Computed values

At the PBEsol+DMFT level, Ti3Se4 [C2/m] shows an electronic heat capacity coefficient γ of 23.758 mJ/(mol K²).

At the PBEsol+DMFT level, Mn3SiC [I4/mcm] shows an electronic heat capacity coefficient γ of 47.550 mJ/(mol K²).

At the PBEsol+DMFT level, MoMn [P4/nmm] (remark: not the ground state) shows an electronic heat capacity coefficient γ of 23.32 mJ/(mol K²).

According to PBEsol+DMFT, InNi4Ge3 [Im-3m] (on the lattice of Ni4AlGe3) has an electronic heat capacity coefficient γ of 8.264 mJ/(mol K²).

At the PBEsol+DMFT level, the (10-10) surface of CaIr2RhAl4 [R-3m] (3.6 Å film) shows an electronic heat capacity coefficient γ of 9.472 mJ/(mol K²).

According to PBEsol+DMFT, the (0 1 0) NbTi3 surface [Amm2] (4.7 Å film) has an electronic heat capacity coefficient γ of 23.836 mJ/(mol K²).

According to PBEsol+DMFT, IrAgNiCo [Pmm2] has an electronic heat capacity coefficient γ of 62.16 mJ/(mol K²).

According to PBEsol+DMFT, NbBa2O4 [I4/mmm] has an electronic heat capacity coefficient γ of 12.565 mJ/(mol K²).

According to PBEsol+DMFT, the (0001) Co2Ir2Ru surface [R-3m] (10.5 Å film) has an electronic heat capacity coefficient γ of 47.005 mJ/(mol K²).

According to PBEsol+DMFT, CuCo3Se4S4 [C2/m] (+4.5% shear strain between [010] and [100]) has an electronic heat capacity coefficient γ of 10.27 mJ/(mol K²).

According to PBEsol+DMFT, MoAs2 [Cmc21] (-1% biaxial strain in the (001) plane) has an electronic heat capacity coefficient γ of 1.596 mJ/(mol K²).

According to PBEsol+DMFT, the (1 0 0) Cu5Co2 surface [C2/m] (8.2 Å film) has an electronic heat capacity coefficient γ of 108.50 mJ/(mol K²).

According to PBEsol+DMFT, the (1 0 0) CoSi surface [Pnma] (7.9 Å film) has an electronic heat capacity coefficient γ of 11.648 mJ/(mol K²).

At the PBEsol+DMFT level, Al3NiY [Pnma] shows an electronic heat capacity coefficient γ of 4.865 mJ/(mol K²).

At the PBEsol+DMFT level, VMoZrN3 [Imm2] shows an electronic heat capacity coefficient γ of 10.818 mJ/(mol K²).

At the PBEsol+DMFT level, MoBr6 [R-3] (at 8 GPa) shows an electronic heat capacity coefficient γ of 1.652 mJ/(mol K²).

According to PBEsol+DMFT, NiSrSiGe2 [Fmm2] has an electronic heat capacity coefficient γ of 4.315 mJ/(mol K²).

At the PBEsol+DMFT level, Ni4Au2Ag3 [C2/m] shows an electronic heat capacity coefficient γ of 50.418 mJ/(mol K²).

At the PBEsol+DMFT level, V2CrCN2 [Fmmm] shows an electronic heat capacity coefficient γ of 20.274 mJ/(mol K²).

At the PBEsol+DMFT level, Al5Co4Ta [P4/mmm] (+1% biaxial strain in the (001) plane) shows an electronic heat capacity coefficient γ of 14.54 mJ/(mol K²).

According to PBEsol+DMFT, MgYNi2Ga2 [P-3m1] has an electronic heat capacity coefficient γ of 9.990 mJ/(mol K²).

According to PBEsol+DMFT, NiHf4P [P4/mcc] has an electronic heat capacity coefficient γ of 11.652 mJ/(mol K²).

According to PBEsol+DMFT, the (0 0 1) NbNiO4 surface [C2/m] (6.1 Å film) has an electronic heat capacity coefficient γ of 33.642 mJ/(mol K²).

At the PBEsol+DMFT level, Al2Ni4IrRuC [P4/mmm] (+2.4% uniaxial strain along [110]) shows an electronic heat capacity coefficient γ of 13.644 mJ/(mol K²).

According to PBEsol+DMFT, the (1 1 0) Mn2VNb surface [P4/mmm] (6.2 Å film) has an electronic heat capacity coefficient γ of 20.000 mJ/(mol K²).

At the PBEsol+DMFT level, the (1 1 0) Al3CuFe2 surface [P4/mmm] (6.1 Å film) shows an electronic heat capacity coefficient γ of 72.36 mJ/(mol K²).

At the PBEsol+DMFT level, an ultrathin sheet of Ni2AsSe2 shows an electronic heat capacity coefficient γ of 6.395 mJ/(mol K²).

According to PBEsol+DMFT, the (1 1 1) GaRh3 surface [Pm-3m] (13.1 Å film) has an electronic heat capacity coefficient γ of 14.120 mJ/(mol K²).

According to PBEsol+DMFT, Al4Ni2CoMn [P4/mmm] has an electronic heat capacity coefficient γ of 17.576 mJ/(mol K²).

At the PBEsol+DMFT level, MgPtNiIn [F-43m] shows an electronic heat capacity coefficient γ of 5.976 mJ/(mol K²).

According to PBEsol+DMFT, GaRh2BaAs [I4mm] (-0.5% biaxial strain in the (100) plane) has an electronic heat capacity coefficient γ of 3.540 mJ/(mol K²).

According to PBEsol+DMFT, MoSnTe4 [P-6m2] has an electronic heat capacity coefficient γ of 4.908 mJ/(mol K²).